AgBr (space group F-43m); r2SCAN+D4; volume of the conventional unit cell 239.6 Å³; number of atoms in the cell 8
SbSCl (space group Pnma); SevenNet-0+D3(BJ) (machine-learned potential); unit-cell volume (12 atoms) 288.2 Å³
cubic MgLi₂Si (space group P4̄3m); r2SCAN; cell volume 255.2 Å³; number of atoms in the cell 16
half-Heusler SnNiHf (space group F4̄3m); HSE06+D3; unit cell volume (Z = 4) 215.3 Å³
orthorhombic Al₆Pt₅ (space group Immm); PET-OMat-S (machine-learned potential); volume of the conventional unit cell 338.5 Å³; number of formula units Z 2
rhombohedral BiSnAu (space group R3); PBEsol; unit cell volume (hexagonal axes) 709.9 Å³; number of formula units Z 9; volume per atom 26.29 Å³
Cd8S3Se5 (space group R3m); HSE06; volume of the conventional unit cell (hexagonal axes) 1327 Å³; number of atoms in the cell 48; volume per atom 27.64 Å³
orthorhombic IF₃ (space group Cmc2₁); MACE-MPA-0+D3(BJ) (machine-learned potential) (remark: doubtful: it relaxed to a cell whose proportions differ from the given one's by over 8%); volume of the conventional unit cell 290.7 Å³; number of formula units Z 4